DFT results

According to GGA-PBEsol, CdSnP2 (space group P-4m2) (remark: doubtful: it relaxed to a cell whose proportions differ from the given one's by over 8%) has an atomic volume of 25.1 Å³/atom. At the r²SCAN level, monoclinic Fe2Ir3Rh4 (space group C2/m, monoclinic) shows a 3d-projected local density of states at the Fermi level per eV per iron atom of 0.55, a 4d-projected local density of states at the Fermi level per eV per rhodium atom of 0.77 and a 5d-projected local density of states at the Fermi level per eV per iridium atom of 0.82. According to r²SCAN with HSE06 band edges, an oxygen vacancy (VO) in rhombohedral Mg3TeO6 (magnesium orthotellurate) (space group R3, rhombohedral) (site 9b at 0.05 0.37 0.28) (remark: further charges may be stable) has a (2+/+) double donor level above the valence band of 2.36 eV, a (2+/+) double donor level below the conduction band of 2.67 eV, a (+/0) donor level above the valence band of 2.83 eV and a (+/0) donor level below the conduction band of 2.20 eV. At the GGA-PBEsol level, Cu2ZnSnS4 (space group I-4) shows a min. optical phonon freq. at Γ (imag. as negative) of 76.93 cm^-1. At the r²SCAN+U level, BaAg2CuF6 (space group P21/c) shows an occupation n_4d per Ag atom of 9.9, a normalized first moment of the occupied Ag 4d projected density of states about the VBM of -1.18 eV, an occupation n_5p per Ba atom of 5.9, a normalized first moment of the occupied Ba 5p projected density of states about the VBM of -11.06 eV, an occupation n_3d per Cu atom of 9.1 and a normalized first moment of the occupied Cu 3d projected density of states about the VBM of -3.76 eV. At the GGA-PBEsol level, trigonal AlGa2Pt2 (space group P-3m1, trigonal) (on the lattice of Ni2Ga2Al) shows a bulk resistivity at room temperature of 5.1 μΩ-cm. At the r²SCAN level, monoclinic Ca2LiO6Ru (space group P2_1/c, monoclinic) shows a 3d-projected local density of states at the Fermi level per eV per calcium atom of 0.057, a 4d-projected local density of states at the Fermi level per eV per ruthenium atom of 1.50 and a 2p-projected local density of states at the Fermi level per eV per oxygen atom of 0.35. At the r²SCAN level, CaYNi4 (space group F-43m) shows an interband ε_2 at 0.5 eV of 48, an interband ε_2 at 0.75 eV of 61, an interband ε_2 at 1 eV of 58, an interband ε_2 at 1.25 eV of 31, an interband ε_2 at 1.5 eV of 30 and an interband ε_2 at 2 eV of 16. At the r²SCAN level, Na5EuTaP4 (space group Cc) shows a net magnetic moment μ of 0.64 μB/atom. According to r²SCAN+rVV10, monoclinic SrTe8Zr4 (space group C2/m, monoclinic) has a ħω_p of 2.54 eV, a Fermi velocity v_F (rms) of 4.51 ×10⁵ m/s, a ρλ of 35.2 ×10⁻¹⁶ Ω m², a minimum plasma frequency of 0.45 eV, a Drude plasma energy (maximum over directions) of 3.14 eV and a ρλ product along the best axis of 23.6 ×10⁻¹⁶ Ω m². According to r²SCAN+rVV10, a rock-salt TmN(100)/orthorhombic AlGaN2(100) [wurtzite (11-20)] junction has an interfacial work of separation of 1.20 J m⁻², a minimum interfacial distance of 2.00 angstrom and an interfacial dipole energy of -1.07 eV. According to HSE, orthorhombic Ge4Si5Sn (space group Imm2, orthorhombic) (-2.4% uniaxial strain along [001]) has a theoretical bandgap of 0.55 eV.